When spinel MnFe2O4 [Fd-3m] is calculated with r2SCAN+U, the M_tot is 5.00 μB per formula unit.

We ran DFT (r2SCAN) on Ca46Sc3Al17 [P1] and found that its M_tot is 0.00 μB per formula unit.

When MnAl2Te4 [Fmm2] is calculated with DFT-PBE, the M_tot is 0.00 μB per formula unit.

When LiSrP [Pnma] is calculated with LAK, the M_tot is 0.00 μB per formula unit.